Simulation summary

| Formula | System | Functional | Remark | Em along [1 0 0] [eV] |
|---|---|---|---|---|
| polar orthorhombic HfO2 | F hopping between interstitial positions, 1- charge state | RPA+ on r²SCAN's orbitals | this method missed its lab check | 0.84 |